CaCu5-type lanthanum pentanickel | r2SCAN meta-GGA | magnetization M: 0.30 μB/atom
C8H12ClNO6 in P-1 | r²SCAN+rVV10 | E_above_hull: 452 meV atom⁻¹ | cohesive energy per atom: 4.34 eV atom⁻¹ | crystal density: 1.74 g/cc